r2SCAN meta-GGA run on BaYPd2As2 (space group P-3m1) finished: mean interband ε2 from 800 to 2500 nm = 10
r2SCAN meta-GGA run on monoclinic Mg₈PtSi₂ (space group C2/m) finished: mean interband ε2 from 800 to 2500 nm = 34
r2SCAN meta-GGA run on orthorhombic Ta₄NbRu (space group Cmmm) finished: mean interband ε2 from 800 to 2500 nm = 43
r2SCAN meta-GGA run on hexagonal AgMnS₂ (space group P6₃/mmc) finished: mean interband ε2 from 800 to 2500 nm = 4.9
r2SCAN meta-GGA run on tetragonal RhPtIn₂ (space group P4/mmm) finished: mean interband ε2 from 800 to 2500 nm = 13
r2SCAN meta-GGA run on TaCo2Pd (space group P4/mmm) finished: mean interband ε2 from 800 to 2500 nm = 23
r2SCAN meta-GGA run on orthorhombic SrLaGa₃ (space group Cmcm) finished: mean interband ε2 from 800 to 2500 nm = 21
r2SCAN meta-GGA run on tetragonal CaLa₂Pd₄Sb₃ (space group P4̄m2) finished: mean interband ε2 from 800 to 2500 nm = 22
r2SCAN meta-GGA run on tetragonal WMo₂Cr (space group P4mm) finished: mean interband ε2 from 800 to 2500 nm = 51
r2SCAN meta-GGA run on V2AuN (space group R-3m) finished: mean interband ε2 from 800 to 2500 nm = 42
r2SCAN meta-GGA run on trigonal MgHf₂P₃ (space group P3̄m1) finished: mean interband ε2 from 800 to 2500 nm = 10
r2SCAN meta-GGA run on orthorhombic MgPd₈Sn₂ (space group Immm) finished: mean interband ε2 from 800 to 2500 nm = 34